Calculated properties

compound & space group & method & result \\
\hline
tetragonal PdNiScSi$_3$ & I4/mmm & DFT (r2SCAN) & interband ε2 (0.5 eV) 73; interband ε2 (0.75 eV) 33; interband ε2 (1 eV) 20; interband ε2 (1.25 eV) 22; interband ε2 (1.5 eV) 22; interband ε2 (2 eV) 20 \\
C49 titanium disilicide & - & DFT (r2SCAN) & interband ε2 (3 eV) 20; interband ε2 (5 eV) 17 \\
orthorhombic RuSc$_2$B$_6$ & Pbam & DFT (r2SCAN) & interband ε2 (0.5 eV) 21; interband ε2 (0.75 eV) 17; interband ε2 (1 eV) 15; interband ε2 (1.25 eV) 17; interband ε2 (1.5 eV) 17; interband ε2 (2 eV) 19 \\
trigonal Zn$_2$LaBaGe$_2$ & P$\bar{3}$m1 & DFT (r2SCAN) & interband ε2 (0.5 eV) 18; interband ε2 (0.75 eV) 5.9; interband ε2 (1 eV) 5.7; interband ε2 (1.25 eV) 15; interband ε2 (1.5 eV) 26; interband ε2 (2 eV) 17 \\
monoclinic Au$_6$RuHf$_2$ & C2/m & DFT (r2SCAN) & interband ε2 (0.5 eV) 40; interband ε2 (0.75 eV) 29; interband ε2 (1 eV) 30; interband ε2 (1.25 eV) 26; interband ε2 (1.5 eV) 27; interband ε2 (2 eV) 21 \\
tetragonal Ga$_2$VNb & P4/mmm & DFT (r2SCAN) & interband ε2 (0.5 eV) 51; interband ε2 (0.75 eV) 56; interband ε2 (1 eV) 50; interband ε2 (1.25 eV) 40; interband ε2 (1.5 eV) 29; interband ε2 (2 eV) 19 \\
orthorhombic Au$_3$AgLa$_4$ & Pmm2 & DFT (r2SCAN) & interband ε2 (3 eV) 6.1; interband ε2 (5 eV) 5.7 \\
ScPdIn & P-62m & DFT (r2SCAN) & interband ε2 (0.5 eV) 23; interband ε2 (0.75 eV) 25; interband ε2 (1 eV) 35; interband ε2 (1.25 eV) 32; interband ε2 (1.5 eV) 29; interband ε2 (2 eV) 23 \\
monoclinic Y$_4$GePS$_2$ & P2/m & DFT (r2SCAN) & interband ε2 (0.5 eV) 3.9; interband ε2 (0.75 eV) 1.7; interband ε2 (1 eV) 2.4; interband ε2 (1.25 eV) 3.3; interband ε2 (1.5 eV) 6.3; interband ε2 (2 eV) 7.4 \\
orthorhombic Ni$_2$MgSc$_2$ & Immm & DFT (r2SCAN) & interband ε2 (0.5 eV) 45; interband ε2 (0.75 eV) 35; interband ε2 (1 eV) 32; interband ε2 (1.25 eV) 26; interband ε2 (1.5 eV) 21; interband ε2 (2 eV) 18 \\
La2Al3Sn & Pmm2 & DFT (r2SCAN) & interband ε2 (0.5 eV) 4.4; interband ε2 (0.75 eV) 6.3; interband ε2 (1 eV) 15; interband ε2 (1.25 eV) 29; interband ε2 (1.5 eV) 37; interband ε2 (2 eV) 15 \\
tetragonal In$_2$YCa & P4/mmm & DFT (r2SCAN) & interband ε2 (3 eV) 9.5; interband ε2 (5 eV) 5.2 \\
cubic CuRhY$_2$ & Fm$\bar{3}$m & DFT (r2SCAN) & interband ε2 (3 eV) 7.5; interband ε2 (5 eV) 11 \\
orthorhombic AlRhZr$_2$ & Amm2 & DFT (r2SCAN) & interband ε2 (3 eV) 15; interband ε2 (5 eV) 8.0 \\
tetragonal Ga$_2$CuRhLa & P4/nmm & DFT (r2SCAN) & interband ε2 (0.5 eV) 74; interband ε2 (0.75 eV) 51; interband ε2 (1 eV) 38; interband ε2 (1.25 eV) 27; interband ε2 (1.5 eV) 19; interband ε2 (2 eV) 14 \\
Sr2Rh5Ge4 & Fmmm & DFT (r2SCAN) & interband ε2 (0.5 eV) 56; interband ε2 (0.75 eV) 34; interband ε2 (1 eV) 28; interband ε2 (1.25 eV) 23; interband ε2 (1.5 eV) 15; interband ε2 (2 eV) 12 \\
ZnGa12Al7 & R-3 & DFT (r2SCAN) & interband ε2 (0.5 eV) 359; interband ε2 (0.75 eV) 206; interband ε2 (1 eV) 124; interband ε2 (1.25 eV) 74; interband ε2 (1.5 eV) 48; interband ε2 (2 eV) 22 \\
Ca4PdAg3 & Pmm2 & DFT (r2SCAN) & interband ε2 (3 eV) 4.1; interband ε2 (5 eV) 2.9 \\
monoclinic Sc$_4$AsTe$_2$S & P2/m & DFT (r2SCAN) & interband ε2 (3 eV) 6.7; interband ε2 (5 eV) 8.1 \\
ZrPd9Cu2 & P4/mmm & DFT (r2SCAN) & interband ε2 (0.5 eV) 126; interband ε2 (0.75 eV) 68; interband ε2 (1 eV) 45; interband ε2 (1.25 eV) 35; interband ε2 (1.5 eV) 29; interband ε2 (2 eV) 20 \\
tetragonal Ni$_2$Ti$_2$Sc & P4/mbm & DFT (r2SCAN) & interband ε2 (0.5 eV) 76; interband ε2 (0.75 eV) 56; interband ε2 (1 eV) 47; interband ε2 (1.25 eV) 41; interband ε2 (1.5 eV) 30; interband ε2 (2 eV) 17 \\
La6CS5 & C2/m & DFT (r2SCAN) & interband ε2 (0.5 eV) 33; interband ε2 (0.75 eV) 7.9; interband ε2 (1 eV) 2.8; interband ε2 (1.25 eV) 1.5; interband ε2 (1.5 eV) 1.1; interband ε2 (2 eV) 2.8 \\
orthorhombic ZrSc$_2$P$_3$ & Pnma & DFT (r2SCAN) & interband ε2 (0.5 eV) 22; interband ε2 (0.75 eV) 9.9; interband ε2 (1 eV) 8.8; interband ε2 (1.25 eV) 7.8; interband ε2 (1.5 eV) 7.8; interband ε2 (2 eV) 9.0 \\
orthorhombic AgPtBa$_3$ & Cmmm & DFT (r2SCAN) & interband ε2 (0.5 eV) 56; interband ε2 (0.75 eV) 31; interband ε2 (1 eV) 26; interband ε2 (1.25 eV) 20; interband ε2 (1.5 eV) 12; interband ε2 (2 eV) 5.7 \\